Calculated properties

* HfCuY2O6 (P2_1/c, monoclinic): r2SCAN meta-GGA calculated density 7.11 g/cm3, energy above the lowest-energy combination of other phases 109 meV/atom, cohesive energy 6.70 eV atom⁻¹
* CaRhB4 (Cmmm): r2SCAN meta-GGA number of 4d electrons per rhodium atom in filled states 8.0, centroid of the occupied Rh 4d PDOS (EF = 0) -3.66 eV, number of 2p electrons per boron atom in filled states 2.6, centroid of the occupied B 2p PDOS (EF = 0) -4.26 eV
* non-crystalline C0.61B0.25H0.14 (density 2.478 g/cm³): r2SCAN+rVV10 (remark: a learned potential made the glass; this method failed its lab check; its conductivities tend to be low) Allen-Feldman thermal conductivity at 600 K 2.45 W m-1 K-1
* V9Sb7O32 (P-1, triclinic): r2SCAN+U shifted to the HSE06 gap n∞ 2.28, optical dielectric constant 5.20, refractive index at 589 nm 1.91, long-wavelength birefringence 0.175, double refraction for 589 nm light 1.403, absorption threshold for vertical transitions at α = 1 μm⁻¹ 1.53 eV
* BaBi6O20As4 (P-1, triclinic): r2SCAN meta-GGA bandgap pressure coefficient αP 38.4 meV/GPa, calculated volumetric deformation potential of the energy gap -2.05 eV, calculated dE_g^dir/d ln V -2.43 eV, modulus of hydrostatic compression 53.4 GPa
* Ag2HfTe3 (C2/m): r2SCAN meta-GGA calculated density 7.59 g/cm3, energy above the lowest-energy combination of other phases 20 meV/atom, cohesive energy 3.68 eV atom⁻¹
* NaB12CP (Ima2, orthorhombic): r2SCAN meta-GGA sodium electric field gradient (Vzz) 0.73 ×10²¹ V/m², asymmetry parameter η of the Na EFG tensor 0.68, magnitude of CQ(Na) 1.83 MHz, highest Na NQR frequency 0.984 MHz, carbon electric field gradient (Vzz) 2.46 ×10²¹ V/m², asymmetry parameter η of the C EFG tensor 0.02
* Pt4Mn3Sc (Pmma, orthorhombic): r2SCAN meta-GGA scandium electric field gradient (Vzz) -1.77 ×10²¹ V/m², asymmetry parameter η of the Sc EFG tensor 0.21, magnitude of CQ(Sc) 9.43 MHz, highest Sc NQR frequency 2.01 MHz
* MgBi2O6 (P4_2/mnm, tetragonal), (100) surface plane: r2SCAN meta-GGA surface formation energy 1.15 J m⁻²
* BeMgCdSSe2 (Pmm2), 1 + 1 superlattice: mBJ electron effective mass m* 0.28 m_0
* AlMg2AgS4 (I-42m, tetragonal), electron transport: r2SCAN + SOC maximum PF/τ at 600 K with a Seebeck coefficient of at least 100 μV/K in magnitude 5.8 ×10¹⁰ W/(m K² s), maximum PF/τ at 900 K with a Seebeck coefficient of at least 100 μV/K in magnitude 11 ×10¹⁰ W/(m K² s)
* Ti6AgTe2 (P-62m): PET-OMAD-S (machine-learned potential) bulk elastic modulus 122 GPa
* V2Ca2O7 (C2/m, monoclinic), oxygen-site chlorine, multiplicity 2, Wyckoff letter c, fractional position 0, 0, 0.5: HSE06 hybrid DFT (remark: further charges may be stable) transition level ε(0/+1) measured from the VBM 3.43 eV, transition level ε(0/+1) measured down from the CBM 1.35 eV
* In4Pd5Hf (P4/mmm, tetragonal): r2SCAN meta-GGA minimum Hf–Pd interatomic distance 2.78 Å, minimum Pd–In interatomic distance 2.82 Å
* W2CaSrO8 (I-4m2, tetragonal): r2SCAN meta-GGA average Bader charge of Sr 1.68 e, average Bader charge of Ca 1.69 e, average Bader charge of W 2.92 e, average Bader charge of O -1.15 e
* Ba2AsS3Br (Pnma): r2SCAN+rVV10 formation energy relative to the convex hull 0.0 meV/atom, cohesive energy 4.38 eV atom⁻¹, calculated density 4.37 g/cm3
* Sr3SiO5 (I4/mcm, tetragonal), neutral oxygen vacancy defect, O-rich conditions: r2SCAN meta-GGA formation enthalpy 6.91 eV
* TlAg2IrCl6 (R-3): r2SCAN+rVV10 formation energy relative to the convex hull 37 meV/atom, cohesive energy 3.21 eV atom⁻¹, calculated density 5.35 g/cm3, formation energy E_f calculated with spin–orbit coupling (SOC) -0.779 eV atom⁻¹
* Nb2W6Mo3 (C2/m): r2SCAN meta-GGA elastic stiffness C46 -21.5 GPa
* Rb2GeClBr5 (I4mm, tetragonal), keeping the Cs2GeClBr5 lattice: CAM-B3LYP calculated energy band gap 4.99 eV
* RaLiSb (P6_3/mmc, hexagonal): r2SCAN+rVV10 density of states effective mass for electrons 0.69 m_0, effective DOS Nc (T = 300 K) 1.4e+19 cm^-3, E_CB2 − E_CB1 0.20 eV, effective mass (holes) 0.52 m_0, DOS effective mass m*_DOS (holes) 0.86 m_0, effective density of states in the valence band at 300 K 2e+19 cm^-3
* InHfSc2C (P4/mmm, tetragonal), +1% [110] uniaxial strain: HSE06 hybrid DFT volume 18.6 A^3/atom
* Pb2MoO5 (C2/m), (11-1) surface, ending in Pb over O, from the bulk band edges: r2SCAN meta-GGA surface EA 2.47 eV
* Cs2SnSe3 (C2/m), electrons: r2SCAN + SOC S at carrier concentration 1e+18 cm⁻³ and T = 900 K -724 uV/K, S at carrier concentration 1e+19 cm⁻³ and T = 900 K -526 uV/K, S at carrier concentration 1e+20 cm⁻³ and T = 900 K -328 uV/K, S at carrier concentration 1e+21 cm⁻³ and T = 900 K -134 uV/K